DFT results

InCrO2 (space group R-3m); HLE17 (remark: other calculations of this phase find no net moment); total magnetic moment: 3.03 μB/formula unit